Simulation summary

stannite GaZn2CuSe4 (I-42m) / r2SCAN shifted to the HSE06 gap / refractive index at long wavelengths: 2.62 / electronic permittivity: 6.87 / refractive index at 589 nm: 2.91 / birefringence at long wavelengths: 0.026 / birefringence at 589 nm: 0.072 / onset of direct absorption at 1 per μm: 1.88 eV
LiSrNpO5 (C2/c) / r2SCAN shifted to the HSE06 gap / refractive index at long wavelengths: 1.98 / electronic permittivity: 3.93 / refractive index at 589 nm: 2.05 / birefringence at long wavelengths: 0.059 / birefringence at 589 nm: 0.037 / Abbe number: 19
lithium nickel tin oxide Li5Ni5Sn2O12 (C2) / r2SCAN+U shifted to the HSE06 gap / refractive index at long wavelengths: 2.14 / electronic permittivity: 4.56 / refractive index at 589 nm: 2.47 / birefringence at long wavelengths: 0.276 / birefringence at 589 nm: 0.714 / onset of direct absorption at 1 per μm: 2.04 eV
double perovskite RuErBa2O6 / r2SCAN shifted to the HSE06 gap (remark: 4f levels left out) / refractive index at long wavelengths: 2.26 / electronic permittivity: 5.13 / refractive index at 589 nm: 2.42 / onset of direct absorption at 1 per μm: 2.90 eV / calculated onset above band gap: 0.72 eV / onset of direct absorption at 10 per μm: 2.99 eV